Calculated properties

HSEsol gives As4HgSi2Zn (P222_1) a unit cell volume of 355.5 Å³ and a number of formula units Z of 2.
r²SCAN+U gives Ga2SnVO6 (gallium tin vanadium oxide) (R3) a unit cell volume (hexagonal axes, 30 atoms) of 318.9 Å³.
r²SCAN+rVV10 gives Lu2In3P5 (lutetium indium phosphide) (P2/m) a unit cell volume of 464.8 Å³ and a number of formula units Z of 2.
DFT (r2SCAN) predicts that C2Hf3S (P6_3/mmc) has a unit cell volume (12 atoms) of 169.2 Å³.